## blue gold (AuIn2)
r2SCAN, harmonic results
r²SCAN maximum phonon frequency ω_max: 148 cm^-1
r2SCAN minimum phonon frequency ω_min over cell-doubling modes (< 0 if imaginary): 30 cm^-1
ω_upper/ω_lower of the lowest phonon gap (r2SCAN, 1 if none): 1
square root of the one-axis MSD of gold atoms at 0 K calculated with the r²SCAN functional: 0.03715 Å
average vibrational frequency of Au (r2SCAN): 81 cm^-1
average force constant of the Au atoms from the r2SCAN meta-GGA: 93 N/m

## PdCd2Ga (space group P63/mmc)
r2SCAN, harmonic results
r²SCAN maximum phonon frequency ω_max: 204 cm^-1
r2SCAN minimum phonon frequency ω_min over cell-doubling modes (< 0 if imaginary): 36 cm^-1
top-to-bottom frequency ratio of the lowest-lying gap in the r2SCAN phonon spectrum (set to 1 in the absence of a gap): 1.22

## C54 titanium disilicide
r2SCAN, harmonic results
r²SCAN maximum phonon frequency ω_max: 442 cm^-1
r2SCAN minimum phonon frequency ω_min over cell-doubling modes (< 0 if imaginary): 125 cm^-1
top-to-bottom frequency ratio of the lowest-lying gap in the r2SCAN phonon spectrum (set to 1 in the absence of a gap): 1.00

## orthorhombic CaTi5O11 (space group Pnma)
r2SCAN, harmonic results
r²SCAN maximum phonon frequency ω_max: 922 cm^-1
lowest cell-doubling phonon frequency calculated with r²SCAN (doubled primitive cell, imaginary modes negative): 39.7 cm^-1
ω_upper/ω_lower of the lowest phonon gap (r2SCAN, 1 if none): 1